crystal  space group  theory  remark  result
WVS₄  P6̄m2  PBE+D3(BJ)  -  unit-cell volume 101.8 Å³; number of formula units Z 1
Pd₅Zn₄Al  P4/mmm  r2SCAN+SOC  -  unit-cell volume (10 atoms) 139.7 Å³
Hf₃NbO₈  P4̄m2  DFT-r2SCAN  -  unit-cell volume (Z = 1) 130.1 Å³
Ta₆CuP₂  P6̄2m  TM  -  unit-cell volume (9 atoms) 140.7 Å³; volume per atom 15.63 Å³
Hf₂VW  Fm3̄m  DFT-HSE06  -  unit-cell volume (16 atoms) 298.3 Å³
ZnV₂O₆  C2  DFT-PBEsol  -  unit-cell volume (Z = 2) 235.3 Å³
Cd₂SeTe  P4̄m2  DFT-PBE  -  unit-cell volume 133.5 Å³; number of formula units Z 1; volume per atom 33.38 Å³
NaLaMgH6  P3  DFT-r2SCAN  -  unit-cell volume 99.72 Å³; number of formula units Z 1
In₂NAs  R3m  DFT-r2SCAN  -  unit-cell volume (hexagonal axes) 515.8 Å³; number of atoms in the cell 24
CuCrTe₂  P3̄m1  PET-OMat-S (machine-learned potential)  -  unit-cell volume 86.30 Å³; number of atoms in the cell 4
BaLaMnTe4  P21/m  r2SCAN+rVV10  -  unit-cell volume 475.0 Å³; number of atoms in the cell 14
SnSi₃  Pmmn  DFT-HSE06  -  unit-cell volume (8 atoms) 186.7 Å³
Hf₃WCo₂Ge₃  Amm2  SevenNet-0 (machine-learned potential)  doubtful: it relaxed to a cell whose proportions differ from the given one's by over 8%  unit-cell volume (18 atoms) 288.7 Å³
AgCu2InS4  I-42m  BEEF-vdW  -  unit-cell volume (16 atoms) 346.1 Å³; volume per atom 21.63 Å³
Cu₂O(SO₄)  P1̄  r2SCAN+rVV10  -  unit-cell volume (Z = 2) 185.1 Å³
In₃GaN₄  P4̄m2  DFT (LDA)  -  unit-cell volume 113.5 Å³; number of formula units Z 1
Sc6Se3TeO2  C2/m  DFT-r2SCAN  -  unit-cell volume 433.2 Å³; number of formula units Z 2; volume per atom 18.05 Å³
Ba2Rh2Si3Ge3  C2  DFT-PBEsol  -  unit-cell volume 394.5 Å³; number of formula units Z 2
Mn₃Fe  Pm3̄m  r2SCAN+rVV10  -  unit-cell volume (4 atoms) 40.89 Å³; volume per atom 10.22 Å³
Au2AgCo2Zn2  C2/m  DFT-PBEsol  doubtful: it relaxed to a cell whose proportions differ from the given one's by over 8%  unit-cell volume 195.5 Å³; number of formula units Z 2
PtPdAgSb  F4̄3m  DFT-r2SCAN  -  unit-cell volume 275.8 Å³; number of atoms in the cell 16
Ag₁₂Al₅Ga  P6̄2m  DFT-PBEsol  -  unit-cell volume 289.9 Å³; number of formula units Z 1
Zn₂SiGeP₄  I4̄  DFT (LDA)  -  unit-cell volume 299.8 Å³; number of formula units Z 2
In₂TaO₅  I4/m  DFT-r2SCAN  -  unit-cell volume (128 atoms) 1848 Å³
In₄GaAs₅  R3m  SevenNet-l3i5 (machine-learned potential)  -  unit-cell volume (hexagonal axes, 30 atoms) 855.1 Å³
2H-Ag  -  DFT-PBEsol  -  unit-cell volume (2 atoms) 33.38 Å³
WMoC2  Pmm2  DFT-PBEsol  -  unit-cell volume 40.89 Å³; number of formula units Z 1
TaNb₂Mo₃  P4/mmm  PET-OMAD-S (machine-learned potential)  -  unit-cell volume (Z = 1) 97.78 Å³; volume per atom 16.30 Å³
SrFe12O19  P63/mmc  B3LYP  -  unit-cell volume (Z = 2) 706.6 Å³; volume per atom 11.04 Å³
Nb₃In  P6₃/mmc  mBEEF  -  unit-cell volume (Z = 2) 148.7 Å³
Sr₄AsPClBr  P2/m  DFT-r2SCAN  -  unit-cell volume 253.4 Å³; number of atoms in the cell 8
Hf₄Si₂AsS  P6̄m2  revTPSS  -  unit-cell volume (8 atoms) 149.0 Å³; volume per atom 18.62 Å³